Calculations on Mg (0001) [P63/mmc] on top of BaSiO3 (001) [P212121] with r²SCAN+rVV10 with HSE06 band edges (remark: this method failed a lab check: a barrier's change between two metals on one substrate) yield an Ec − EF at the interface of 1.72 eV and an EF − Ev at the interface of 4.74 eV.
Calculations on WSi2 on InGaAs2(110) with r²SCAN with HSE06 band edges (remark: this method failed a lab check: a barrier's change between two contacts on one III–V crystal; this method failed a lab check: a barrier's change between two nitrides or other such compounds on Si or Ge) yield an Ec − EF at the interface of -0.157 eV and an EF − Ev at the interface of 0.676 eV.